Calculated properties

SevenNet-0+D3(BJ) (machine-learned potential) run on orthorhombic CsH2I in Pmmn (remark: doubtful: it relaxed to a cell whose proportions differ from the given one's by over 8%) finished: conventional cell volume (8 atoms) = 232.5 Å³, volume per atom = 29.07 Å³
r2SCAN+rVV10 run on Li2GeTe3 in Cmc21 finished: conventional cell volume (24 atoms) = 724.3 Å³
MACE-MPA-0 (machine-learned potential) run on orthorhombic titanium zirconium nickel silicide (TiZrNiSi3) in Amm2 finished: conventional cell volume = 183.2 Å³, number of formula units Z = 2
HSE06 run on hexagonal copper zinc arsenide (CuZnAs) in P6_3mc finished: conventional cell volume (Z = 2) = 108.9 Å³, volume per atom = 18.15 Å³
HSE06 run on orthorhombic Sr4SiGeO8 in F222 finished: conventional cell volume = 877.7 Å³, number of atoms in the cell = 56
HSE06 run on rhombohedral SbAsP6 in R3 finished: conventional cell volume (hexagonal axes) = 519.9 Å³, number of formula units Z = 3
LDA run on alpha-MgCl2 finished: conventional cell volume (hexagonal axes, Z = 3) = 188.3 Å³
r2SCAN run on orthorhombic Mn2SeSO8 in Amm2 finished: conventional cell volume (24 atoms) = 301.6 Å³
PBE+U run on orthorhombic cesium zinc manganese fluoride (CsZnMnF6) in Imma finished: conventional cell volume = 596.9 Å³, number of formula units Z = 4
r2SCAN run on InF3 in R-3c finished: conventional cell volume (hexagonal axes, 24 atoms) = 354.7 Å³
PBEsol run on D022-TiGa3 finished: conventional cell volume (Z = 2) = 121.5 Å³, volume per atom = 15.19 Å³
r2SCAN+U run on trigonal manganese rhodium vanadium oxide (MnRhVO6) in P-31c finished: conventional cell volume = 170.8 Å³, number of formula units Z = 2
B3LYP run on hexagonal CaZnOS in P6_3mc finished: conventional cell volume (Z = 2) = 144.2 Å³
PET-OMat-S (machine-learned potential) run on tetragonal calcium chromium nickel oxide (Ca2CrNiO6) in P4/mmm finished: conventional cell volume (Z = 1) = 110.7 Å³
r2SCAN run on tetragonal Fe-Pt compound Fe7Pt in P4/mmm finished: conventional cell volume (8 atoms) = 98.33 Å³
rev-vdW-DF2 run on tetragonal TeI2 in P4_2/mnm finished: conventional cell volume = 283.5 Å³, number of formula units Z = 2
LDA run on cubic Mn-Sn compound Mn3Sn in Pm-3n (remark: not the ground state; doubtful) finished: conventional cell volume = 100.0 Å³, number of atoms in the cell = 8, volume per atom = 12.50 Å³
PET-OMAD-S (machine-learned potential) run on Cd2ZnSe3 in Imm2 finished: conventional cell volume (12 atoms) = 312.9 Å³
PET-MAD-S 1.6 (machine-learned potential) run on LiInAsCl in P-6m2 finished: conventional cell volume (4 atoms) = 109.3 Å³
MS1 run on ScHfN in P-6m2 finished: conventional cell volume = 92.62 Å³, number of formula units Z = 2
PET-OMAD-S+D3(BJ) (machine-learned potential) run on monoclinic silver indium iodide (AgInI4) in P2/m finished: conventional cell volume (Z = 1) = 188.2 Å³, volume per atom = 31.37 Å³
optB88-vdW run on orthorhombic strontium calcium zinc nitride (SrCaZnN2) in Cmcm finished: conventional cell volume (Z = 4) = 357.4 Å³, volume per atom = 17.87 Å³
HSE06 run on Ba4Au in Pm-3m finished: conventional cell volume = 288.9 Å³, number of atoms in the cell = 5, volume per atom = 57.77 Å³
PBE run on trigonal Au-Ag-Sn compound Au2AgSn2 in P3m1 finished: conventional cell volume (5 atoms) = 116.3 Å³